Task: estimate the r²SCAN+rVV10 with HSE06 band edges result for R-3m Ge4As2Te7(0001) on R-3c Cr2O3(0001).
Answer: E_v(Ge₄As₂Te₇) - E_v(Cr₂O₃) 1.94 eV and E_c(Ge₄As₂Te₇) - E_c(Cr₂O₃) -2.44 eV

Q: What does r²SCAN+rVV10 with HSE06 band edges give for Ba₄As₂O (101) deposited on Ba₃P₄ (010)?
A: The E_v(Ba₄As₂O) - E_v(Ba₃P₄) is 0.726 eV and the E_c(Ba₄As₂O) - E_c(Ba₃P₄) is 0.788 eV.

Q: What does r²SCAN+rVV10 with HSE06 band edges give for SrGd₂O₄ (100) deposited on V₂O₅ (001) (remark: 4f levels left out)?
A: The E_v(SrGd₂O₄) - E_v(V₂O₅) is 1.67 eV and the E_c(SrGd₂O₄) - E_c(V₂O₅) is 3.92 eV.

Q: What does r²SCAN+rVV10 with dielectric-dependent hybrid r²SCAN band edges give for CdSiAs₂ (110) deposited on ZnGeAs₂ (110) (remark: not checked against measurements)?
A: The E_v(CdSiAs₂) - E_v(ZnGeAs₂) is -0.30 eV and the E_c(CdSiAs₂) - E_c(ZnGeAs₂) is 0.27 eV.